Simulation summary

When francium copper fluoride (FrCuF3) (I4/mcm, no. 140) is calculated with r2SCAN, the distance to the next valence band of its spin is 0.15 eV.
When cerium gadolinium tantalum oxide (CeGd2TaO7) (Cmcm, no. 63) is calculated with r2SCAN+U, the field gradient Vzz (Gd) is -17.6 ×10²¹ V/m², the field gradient's asymmetry (Gd) is 0.90, the quadrupole coupling size (Gd) is 540 MHz, the highest NQR line (Gd) is 304 MHz, the field gradient Vzz (Ta) is 28.5 ×10²¹ V/m² and the field gradient's asymmetry (Ta) is 0.35.